Computed values

crystal	symmetry	theory	result
CuGaS2	F-43m	SevenNet-0 (machine-learned potential)	unit-cell volume (Z = 16) 1247 Å³
BeCd3S2Te2	Cm	DFT (r2SCAN)	conventional cell volume 424.1 Å³; number of atoms in the cell 16
CaBePH	P3m1	DFT (PBEsol)	volume of the unit cell 52.40 Å³; number of atoms in the cell 4
SrCa5Ga4As8	C2	HISS	unit cell volume 891.8 Å³; number of atoms in the cell 36
Hf2TiSiO8	I-4m2	DFT (r2SCAN)	cell volume (24 atoms) 275.1 Å³
AlB2-type YB2	P6/mmm	DFT (PBEsol)	unit cell volume (3 atoms) 35.47 Å³
Y2IrZnC	P4/mmm	DFT (r2SCAN)	conventional cell volume (Z = 1) 95.60 Å³
Li2SnGeSe3S	Cm	SevenNet-0 (machine-learned potential)	cell volume 394.1 Å³; number of formula units Z 2
TiWN2	P-6m2	DFT (PBEsol)	conventional cell volume (Z = 1) 38.94 Å³
PbZrO4	Pnc2	DFT (r2SCAN)	unit cell volume 156.4 Å³; number of formula units Z 2; volume per atom 13.03 Å³
CuNiFe4O8	C2/m	r²SCAN+U	unit-cell volume 293.7 Å³; number of formula units Z 2; volume per atom 10.49 Å³
SrCaPt2Zn2	P-3m1	DFT (r2SCAN)	unit-cell volume (6 atoms) 131.9 Å³
Ag2Al2Se3S	C2	PET-OMat-S (machine-learned potential)	volume of the conventional unit cell 388.4 Å³; number of formula units Z 2
TaMoN2	P-3m1	PET-OMAD-S (machine-learned potential)	cell volume (Z = 1) 40.84 Å³
TaWIrCo5	Amm2	hybrid DFT (HSE06)	cell volume V (16 atoms) 190.7 Å³; volume per atom 11.92 Å³
Mo6ZnSi	Pm-3	DFT (r2SCAN)	unit cell volume (8 atoms) 117.9 Å³; volume per atom 14.74 Å³
Ca2GaGe	Amm2	DFT (r2SCAN)	unit cell volume (Z = 2) 202.8 Å³
Hg2SeTe	R3m	rVV10	unit-cell volume (hexagonal axes) 334.3 Å³; number of atoms in the cell 12
Zr4N	Pm-3m	DFT (PBEsol)	unit cell volume (Z = 1) 91.79 Å³
Ta2VCo2Ni	C2/m	r²SCAN+rVV10	volume of the conventional unit cell 154.7 Å³; number of formula units Z 2
Ba4SeS3	Cmmm	r²SCAN+rVV10	unit cell volume 535.8 Å³; number of formula units Z 2; volume per atom 33.49 Å³
Tm2V17B2	C2/m	DFT (PBE)	cell volume 620.3 Å³; number of atoms in the cell 42
Sn2GeSi	P3m1	r²SCAN+SOC	conventional cell volume 223.7 Å³; number of atoms in the cell 8; volume per atom 27.97 Å³
Ag7GeO4	F-43m	DFT (r2SCAN)	unit-cell volume (Z = 4) 878.4 Å³
Cd4TeSe3	I-42m	r²SCAN+rVV10	cell volume V 477.6 Å³; number of atoms in the cell 16; volume per atom 29.85 Å³
2H-silver gallium oxide	-	DFT (r2SCAN)	volume of the conventional unit cell 95.76 Å³; number of formula units Z 2
V8ReGe	P2/m	DFT (PBEsol)	unit cell volume 131.5 Å³; number of atoms in the cell 10; volume per atom 13.15 Å³
CsKZnSiTe4	I222	N12	unit cell volume 551.1 Å³; number of formula units Z 2; volume per atom 34.44 Å³
Cs2KScCl6	R3	r²SCAN+rVV10	unit cell volume (hexagonal axes, Z = 3) 1022 Å³
Hf4SnPN2	P-6m2	DFT (r2SCAN)	cell volume V (Z = 1) 125.0 Å³; volume per atom 15.63 Å³
Ba4TiIrO8	Cmmm	DFT (r2SCAN)	cell volume 430.1 Å³; number of formula units Z 2
nickel selenide	Fm-3m	DFT (PBEsol)	unit cell volume 117.6 Å³; number of formula units Z 4; volume per atom 14.70 Å³